{"compound": "cubic Cu2O(111)/rhombohedral Sb2TeSe2(0001) stack", "method": "r2SCAN+rVV10 with HSE06 band edges", "conduction band offset (Cu2O relative to Sb2TeSe2) [eV]": 1.52}
{"compound": "cubic BeTe(110)/cubic GaP(110) stack", "method": "r2SCAN+rVV10 with dielectric-dependent hybrid r2SCAN band edges", "remark": "this method missed its lab check", "conduction band offset (BeTe relative to GaP) [eV]": 0.69}
{"compound": "cubic CdS(110)/tetragonal CuAlTe2(110) stack", "method": "r2SCAN+rVV10 with HSE06 band edges", "remark": "this method missed its lab check", "conduction band offset (CdS relative to CuAlTe2) [eV]": -1.42}
{"compound": "cubic CdSe(100)/cubic AlSb(100) stack, lattice match 2", "method": "r2SCAN+rVV10 with dielectric-dependent hybrid r2SCAN band edges", "remark": "this method missed its lab check", "conduction band offset (CdSe relative to AlSb) [eV]": -0.90}
{"compound": "I-42d ZnSnAs2(100) on I-42d CdSnAs2(100), fit 2", "method": "r2SCAN+rVV10 with dielectric-dependent hybrid r2SCAN band edges", "remark": "not checked against measurements", "conduction band offset (ZnSnAs2 relative to CdSnAs2) [eV]": 0.46}
{"compound": "tetragonal CdZnTe2(001) [zincblende (100)]/orthorhombic RuAs2(101) stack", "method": "r2SCAN+rVV10 with HSE06 band edges", "conduction band offset (CdZnTe2 relative to RuAs2) [eV]": 0.23}
{"compound": "P4mm BaTiO3(100) on Fd-3m Si(100)", "method": "r2SCAN+rVV10", "remark": "this method missed its lab check", "conduction band offset (BaTiO3 relative to Si) [eV]": 0.03}
{"compound": "R3m GeTe(11-20) on P63/mmc Na3As(0001)", "method": "r2SCAN+rVV10 with HSE06 band edges", "conduction band offset (GeTe relative to Na3As) [eV]": 0.36}